RbLuO2 (space group P63/mmc) / PBE / net magnetic moment 0.00 μB/atom
Na2PbCl4 (space group I4/mmm) / r²SCAN / net magnetic moment 0.00 μB/atom
CsZnInF6 (space group Imma) / r²SCAN / net magnetic moment 0.00 μB/atom
VWP2 (space group P-3m1) / r²SCAN / net magnetic moment 0.00 μB/atom
TiNbSbO6 (space group P-1) / r²SCAN / net magnetic moment 0.00 μB/atom
AgGaAl6 (space group R-3m) / r²SCAN / net magnetic moment 0.00 μB/atom
ordered K2SbBr1.5Cl4.5 (space group P1) / HSEsol / net magnetic moment 0.00 μB/atom
InO(NO3) (space group Pcca) / r²SCAN+rVV10 / net magnetic moment 0.00 μB/atom
Ru2Pd3 (space group R-3m) / r²SCAN / net magnetic moment 0.00 μB/atom
YGe2 (space group Cmmm) / r²SCAN / net magnetic moment 0.00 μB/atom
Gd2CI2 (space group P-3m1) / r²SCAN+rVV10 (remark: the magnetic order is undecided) / net magnetic moment 0.00 μB/atom
RbMgSeBr (space group Pca21) / r²SCAN / net magnetic moment 0.00 μB/atom